Calculated properties

Calculations on CrNbNi in Amm2 with r²SCAN yield a Nb 4d contribution to N(EF) in states per eV per Nb atom of 1.10, a Cr 3d contribution to N(EF) in states per eV per Cr atom of 0.75 and a Ni 3d contribution to N(EF) in states per eV per Ni atom of 0.69.
Calculations on Ag3TiZn12 in P4/mmm with r²SCAN yield a Ti 3d contribution to N(EF) in states per eV per Ti atom of 1.44, an Ag 4d contribution to N(EF) in states per eV per Ag atom of 0.037 and a Zn 3d contribution to N(EF) in states per eV per Zn atom of 0.007.